| Compound | Space group | Method | Result |
|---|---|---|---|
| CrAs<sub>2</sub> | P6<sub>3</sub>/mmc | PBEsol | conventional cell volume 100.2 Å³; number of formula units Z 2 |
| alpha-PbCsI<sub>3</sub> | Pm-3m | vdW-DF | conventional cell volume (5 atoms) 272.1 Å³ |
| α-HgS | - | r²SCAN+rVV10 | conventional cell volume 144.1 Å³; number of formula units Z 3 |
| Ag3SbTe4 | C2/m | r²SCAN+rVV10 | conventional cell volume 418.7 Å³; number of formula units Z 2; volume per atom 26.17 Å³ |
| C<sub>4</sub>H<sub>22</sub>Cl<sub>3</sub>O<sub>10</sub>Pr | P-1 | r²SCAN+rVV10 | conventional cell volume 746.4 Å³; number of atoms in the cell 80; volume per atom 9.330 Å³ |
| Ca2ZnS3 | P-3m1 | MACE-MPA-0 (machine-learned potential) | conventional cell volume (6 atoms) 126.0 Å³ |
| GaIrSc<sub>2</sub> | Fm-3m | r²SCAN | conventional cell volume 280.8 Å³; number of atoms in the cell 16; volume per atom 17.55 Å³ |
| Ag | Fm-3m | RPBE | conventional cell volume 73.93 Å³; number of atoms in the cell 4; volume per atom 18.48 Å³ |
| Al<sub>3</sub>V<sub>2</sub> | P4/m | HSE06 | conventional cell volume 141.4 Å³; number of atoms in the cell 10 |
| Ti2Ta5 | I4/mmm | SG4 | conventional cell volume 244.2 Å³; number of formula units Z 2 |
| Mg2Zn3O5 | Imm2 | r²SCAN | conventional cell volume 236.5 Å³; number of formula units Z 2; volume per atom 11.83 Å³ |
| Cu<sub>2</sub>SrAs<sub>2</sub> | I4/mmm | r²SCAN | conventional cell volume 189.6 Å³; number of atoms in the cell 10 |